Q: What does GGA-PBE give for anti-NiAs-type niobium(III) nitride?
A: The cell volume V is 42.92 Å³ and the number of atoms in the cell is 4.

Task: estimate the r2SCAN+rVV10 result for KRuO₃ (Pm3̄m).
Answer: volume of the conventional unit cell (Z = 1) 57.95 Å³

Q: What does r²SCAN give for Er₂OsPd (Fm3̄m)?
A: The unit cell volume (Z = 4) is 311.8 Å³.

Task: estimate the PET-OMAD-S (machine-learned potential) result for NaYAsBr (R3m).
Answer: unit cell volume (hexagonal axes) 317.6 Å³ and number of formula units Z 3

Q: What does GGA-PBE give for perovskite-type Sc₃BIn?
A: The unit cell volume is 103.1 Å³ and the number of atoms in the cell is 5.

Q: What does HSEsol give for B1 magnesium selenide?
A: The volume of the unit cell is 160.4 Å³ and the number of atoms in the cell is 8.

Q: What does Stillinger-Weber (force field) give for ordered Cd₀.₅Hg₀.₅S (P4̄m2)?
A: The cell volume V (4 atoms) is 99.93 Å³.

Task: estimate the r2SCAN+rVV10 result for CuAuTe₄ (P2/c).
Answer: unit cell volume 320.2 Å³ and number of formula units Z 2

Task: estimate the r2SCAN+rVV10 result for TiAg₂In₄ (P4/mmm).
Answer: unit-cell volume (Z = 1) 145.7 Å³

Task: estimate the LDA result for BaAl₂Zn₂ (I4/mmm).
Answer: unit-cell volume 208.8 Å³, number of formula units Z 2 and volume per atom 20.88 Å³

Q: What does r²SCAN give for CrFeAl₁₂ (Amm2)?
A: The volume of the unit cell is 423.4 Å³ and the number of formula units Z is 2.

Q: What does r2SCAN+rVV10 give for elemental bismuth (I4₁/amd)?
A: The cell volume (4 atoms) is 130.8 Å³.

Q: What does HSE06 give for CsAuO (Cmcm)?
A: The cell volume is 383.6 Å³ and the number of atoms in the cell is 12.

Task: estimate the OFR2 result for Sc₃C (R3̄m).
Answer: volume of the unit cell (hexagonal axes, Z = 3) 233.3 Å³ and volume per atom 19.44 Å³

Task: estimate the PET-OMAD-S (machine-learned potential) result for Y₂CuGe (Amm2).
Answer: cell volume V (Z = 2) 174.1 Å³

Task: estimate the r²SCAN result for WGeAs (C2/m).
Answer: cell volume V 202.8 Å³ and number of formula units Z 4